Simulation summary

zirconium tritelluride (Cmcm)
functional: r2SCAN+rVV10
remark: elastically unstable
elastic constant (C11): 121 GPa
elastic constant (C12): 8.5 GPa
elastic constant (C13): 12.7 GPa
elastic constant (C22): 44.6 GPa
elastic constant (C23): 13.5 GPa
elastic constant (C33): 80.3 GPa

fergusonite yttrium niobate, conduction-band electrons
functional: HSE06 with spin–orbit coupling
highest power factor over relaxation time (300 K): 17 ×10¹⁰ W/(m K² s)
highest power factor over relaxation time (600 K): 37 ×10¹⁰ W/(m K² s)
highest power factor over relaxation time (900 K): 43 ×10¹⁰ W/(m K² s)

Sr3Ru2O7 (I4/mmm), +1.8% shear strain between [110] and [001]
functional: r2SCAN meta-GGA
mean distance to the nearest neighbour: 2.119 Å
shortest distance from O to its first shell of neighbours: 1.969 Å
longest distance from O to its first shell of neighbours: 1.993 Å

Ga1 Nb6 Ta1 (Pm-3)
functional: r2SCAN meta-GGA
interband ε2 (0.5 eV): 168
interband ε2 (0.75 eV): 102
interband ε2 (1 eV): 65
interband ε2 (1.25 eV): 49
interband ε2 (1.5 eV): 41
interband ε2 (2 eV): 28

Ba2 Mg1 Pu1 S5 (Cmc2₁)
functional: HSE06 hybrid DFT
calculated band gap: 1.61 eV

CsSr2LaNi8P8 (P4/nmm)
functional: r2SCAN meta-GGA
density: 5.50 g/cm³
energy above competing phases: 37 meV/atom
cohesive energy: 4.45 eV/atom
states at Fermi level: 0.58 per eV per atom

B3 Be1 Li1 O8 Sr2 (P2₁/c), absolute temperature 300 K
functional: r2SCAN meta-GGA
lattice thermal conductivity (a): 1.1 W/(m K)
lattice thermal conductivity (c): 1.1 W/(m K)

BaUO2(PO4)F (P21/c)
functional: r2SCAN meta-GGA
field gradient Vzz (P): -2.10 ×10²¹ V/m²
field gradient's asymmetry (P): 0.12
field gradient Vzz (F): 5.57 ×10²¹ V/m²
field gradient's asymmetry (F): 0.68

C₆H₆IKO₄S (P2₁/c)
functional: r2SCAN+rVV10
elastic constant (C46): 1.4 GPa

ordered MoS₀.₅Se₁.₅ (Pmc2₁), nanosheet, 1-layer-thick film
functional: HSE06+D3
cleavage energy: 0.35 J/m²

Hf3FeSi3 (C2/m)
functional: r2SCAN meta-GGA
mean Bader charge (Hf): 1.43 e
mean Bader charge (Fe): -0.61 e
mean Bader charge (Si): -1.23 e

K2SiH5F (I4mm)
functional: HSE06 hybrid DFT
calculated band gap: 3.93 eV